Crystal; Space group; Method; Kurtz–Perry effective second-harmonic generation coefficient d_KP [pm/V]; max. d_SHG (all polarizations parallel) [pm/V]; Miller's delta [pm/V]
Be2K2Si6O15; Cmc2_1; DFT-r2SCAN; 0.08; 0.14; 0.033
ScNaAs2O7; C2; DFT-r2SCAN; 1.10; 1.79; 0.113
Sn2Zn3O7; Cmc2_1; DFT-r2SCAN; 1.19; 2.06; 0.030
NbSb3(PO4)6; R3; DFT-r2SCAN; 0.91; 1.62; 0.085